Simulation summary

A V$_{C}$ (q = 0) center (site 5 of 5) in NbSi$_{4}$C$_{5}$ (space group P3m1) (70-atom simulation cell) was studied in MS1, where its density of states within about 0.4 eV of the Fermi energy equals 0.243 states/eV per atom.